Computed values

| formula | symmetry | system | functional | remark | result |
|---|---|---|---|---|---|
| Sr3Pd4In7 | C2/m | - | r²SCAN | - | formation energy -0.65 eV per atom |
| 3C-GaP | - | interstitial hydrogen adjacent to a gallium-site vacancy | HSE06 | v_Ga can rearrange into a lower defect | binding energy (positive if they attract) (v_Ga(-1) + H_i(+1) → v_Ga–H_i(0)) 2.19 eV; binding energy (positive if they attract) (v_Ga(-2) + H_i(+1) → v_Ga–H_i(-1)) 2.50 eV; binding energy (positive if they attract) (v_Ga(-3) + H_i(+1) → v_Ga–H_i(-2)) 2.84 eV |